Calculated properties

Formula  Space group  Case  expt.  Theory  Remark  Result
hexagonal close-packed rhodium (Rh)  -  -  Rh (fcc, Fm-3m): Sommerfeld coefficient = 4.7 mJ/(mol K²)  PBEsol+DMFT  -  electronic heat capacity coefficient γ 4.748 mJ/(mol K²)
Sr2TbRuO6  #14  -  -  r2SCAN  -  vibrational entropy (50 K) 18 J/(mol K); vibrational entropy (100 K) 66 J/(mol K); vibrational entropy (200 K) 160 J/(mol K); vibrational entropy (298 K) 234 J/(mol K); vibrational entropy (600 K) 390 J/(mol K); vibrational entropy (1000 K) 513 J/(mol K)
amorphous Al55La29Nb16 oxide  -  -  -  r2SCAN+rVV10  a learned potential made the glass  vibrational entropy at 300 K 2.20 k_B per atom; zero-point energy 76.3 meV/atom
La4GeSe2S  #74  -  -  r2SCAN+rVV10  -  energy above hull 9 meV/atom; cohesive energy 5.74 eV/atom; states at Fermi level 0.41 per eV per atom; unenhanced Sommerfeld coefficient 7.68 mJ/(mol K²); density 6.03 g/cm³
Ge2SeS  #11  -  -  r2SCAN+rVV10  -  vibrational entropy (50 K) 20.0 J/(mol K); vibrational entropy (100 K) 54.4 J/(mol K); vibrational entropy (200 K) 108.8 J/(mol K); vibrational entropy (298 K) 145.2 J/(mol K); vibrational entropy (600 K) 212.8 J/(mol K); vibrational entropy (1000 K) 263.2 J/(mol K)
Mg2RhIrO8  #65  -  -  r2SCAN  -  isochoric heat capacity (50 K) 20 J/(mol K); isochoric heat capacity (100 K) 71 J/(mol K); isochoric heat capacity (200 K) 163 J/(mol K); isochoric heat capacity (298 K) 216 J/(mol K); isochoric heat capacity (600 K) 274 J/(mol K); isochoric heat capacity (1000 K) 289 J/(mol K)
NiSi2 (nickel disilicide)  #225  under biaxial strain of +0.75% in the (110) plane  -  PBEsol+DMFT  -  electronic heat capacity coefficient γ 2.142 mJ/(mol K²)
Mg2IrZn6  #136  -  -  r2SCAN  -  energy above hull 118 meV/atom; cohesive energy 2.30 eV/atom; states at Fermi level 0.25 per eV per atom; unenhanced Sommerfeld coefficient 5.40 mJ/(mol K²); density 7.94 g/cm³; formation energy with spin-orbit coupling -0.143 eV/atom
VCrMn2  #123  -  -  r2SCAN  -  energy above hull 0.0 meV/atom; cohesive energy 3.79 eV/atom; states at Fermi level 0.34 per eV per atom; unenhanced Sommerfeld coefficient 3.20 mJ/(mol K²); density 6.39 g/cm³
AlGa5N6  #146  -  -  r2SCAN  -  lowest optical phonon at the zone centre (negative if imaginary) 148.6 cm⁻¹; mean linear thermal expansion coefficient at 300 K 3.424 10⁻⁶/K; mean Grüneisen parameter at 300 K 0.811; heat capacity at constant pressure at 300 K 205.6 J/(mol K); entropy at 298.15 K 178.0 J/(mol K)
Ni3Pd3InSn  #6  -  -  PBEsol+DMFT  -  electronic heat capacity coefficient γ 14.176 mJ/(mol K²)
Mg3ZnO4  #221  -  -  harmonic phonons in HSE06 (as a correction to r2SCAN's)  -  vibrational entropy at 298 K by HSE06 127.2 J/(mol K); harmonic heat capacity at 298 K by HSE06 152.8 J/(mol K); ratio of the lowest phonon gap's upper edge to its lower (1 if there is no gap) by HSE06 1; highest phonon at Γ without the LO shift by HSE06 538 cm⁻¹; most imaginary phonon (negative, or 0 if there is none) by HSE06 0 cm⁻¹; lowest optical phonon at Γ (negative if imaginary) by HSE06 190 cm⁻¹
Pt3Rh  Cmmm  -  -  PBEsol+DMFT  -  electronic heat capacity coefficient γ 21.896 mJ/(mol K²)
L12 TiCo3  -  under biaxial strain of -3.6% in the (111) plane, other dimensions fixed  -  PBEsol+DMFT  -  electronic heat capacity coefficient γ 19.772 mJ/(mol K²)
Ag4(SO4)Te  #198  -  -  r2SCAN  -  isochoric heat capacity (50 K) 94 J/(mol K); isochoric heat capacity (100 K) 144 J/(mol K); isochoric heat capacity (200 K) 181 J/(mol K); isochoric heat capacity (298 K) 201 J/(mol K); isochoric heat capacity (600 K) 230 J/(mol K); isochoric heat capacity (1000 K) 242 J/(mol K)
Y4AuGe8  #25  -  -  r2SCAN  -  energy above hull 68 meV/atom; cohesive energy 4.54 eV/atom; states at Fermi level 0.27 per eV per atom; unenhanced Sommerfeld coefficient 8.3 mJ/(mol K²); density 6.87 g/cm³; formation energy with spin-orbit coupling -0.626 eV/atom